{"compound": "cubic Ca4Rh3H12", "space_group": "Im-3m", "method": "r2SCAN meta-GGA", "ε′(633 nm)": -2.9, "imaginary permittivity ε″ at 633 nm": 0.91}
{"compound": "orthorhombic Y2Ag4Zn3", "space_group": "Fmmm", "method": "r2SCAN meta-GGA", "ε′(633 nm)": -8.1, "imaginary permittivity ε″ at 633 nm": 11}
{"compound": "PdCuAs", "space_group": "I4mm", "method": "r2SCAN meta-GGA", "ε′(633 nm)": -0.78, "imaginary permittivity ε″ at 633 nm": 18}
{"compound": "orthorhombic Ca3Au2In9", "space_group": "Immm", "method": "r2SCAN meta-GGA", "ε′(633 nm)": -8.8, "imaginary permittivity ε″ at 633 nm": 27}
{"compound": "tetragonal Rh4Cu15Au", "space_group": "P4/mmm", "method": "r2SCAN meta-GGA", "ε′(633 nm)": -9.4, "imaginary permittivity ε″ at 633 nm": 20}
{"compound": "tetragonal TiSiAs", "space_group": "P4/nmm", "method": "r2SCAN meta-GGA", "ε′(633 nm)": 16, "imaginary permittivity ε″ at 633 nm": 15}
{"compound": "tetragonal Au14InSn", "space_group": "P4/mmm", "method": "r2SCAN meta-GGA", "ε′(633 nm)": -12, "imaginary permittivity ε″ at 633 nm": 8.5}
{"compound": "tetragonal MgPd2Al", "space_group": "P4/mmm", "method": "r2SCAN meta-GGA", "ε′(633 nm)": -8.9, "imaginary permittivity ε″ at 633 nm": 4.3}
{"compound": "tetragonal SrLa2SnC", "space_group": "P4/mmm", "method": "r2SCAN meta-GGA", "ε′(633 nm)": 6.7, "imaginary permittivity ε″ at 633 nm": 12}
{"compound": "V5Mo3", "space_group": "P4/mmm", "method": "r2SCAN meta-GGA", "ε′(633 nm)": -1.8, "imaginary permittivity ε″ at 633 nm": 29}
{"compound": "tetragonal Ti2Co2Ga", "space_group": "P4/mbm", "method": "r2SCAN meta-GGA", "ε′(633 nm)": 6.2, "imaginary permittivity ε″ at 633 nm": 28}
{"compound": "Ba2Ag7Zn", "space_group": "P-4m2", "method": "r2SCAN meta-GGA", "ε′(633 nm)": -12, "imaginary permittivity ε″ at 633 nm": 16}
{"compound": "Nb2NiTe6", "space_group": "C2/m", "method": "r2SCAN+rVV10", "ε′(633 nm)": 7.5, "imaginary permittivity ε″ at 633 nm": 14}
{"compound": "rhombohedral Ba2Ag6ZnGa", "space_group": "R-3m", "method": "r2SCAN meta-GGA", "ε′(633 nm)": -11, "imaginary permittivity ε″ at 633 nm": 15}
{"compound": "tetragonal MgZrZn2", "space_group": "P4/mmm", "method": "r2SCAN meta-GGA", "ε′(633 nm)": 2.4, "imaginary permittivity ε″ at 633 nm": 16}
{"compound": "monoclinic Hf4In5Al2", "space_group": "P2/m", "method": "r2SCAN meta-GGA", "ε′(633 nm)": 6.0, "imaginary permittivity ε″ at 633 nm": 26}